Computed values

| compound | space group | functional | result |
|---|---|---|---|
| Zn$_2$Ca$_3$Sr | #99 | PBEsol | cell volume 182.8 Å³; number of formula units Z 1 |
| CoKSe$_2$ | #160 | PBEsol | cell volume V (hexagonal axes, 12 atoms) 247.0 Å³; volume per atom 20.58 Å³ |
| MnCu$_3$Li$_2$F$_8$ | #166 | PBE+U | unit cell volume (hexagonal axes) 517.4 Å³; number of formula units Z 3 |
| IrOsSiP$_7$ | #4 | r²SCAN | conventional cell volume (Z = 4) 633.6 Å³; volume per atom 15.84 Å³ |